DFT results

NbW (Cmme) | PBE | cell volume 135.4 Å³ | number of formula units Z 4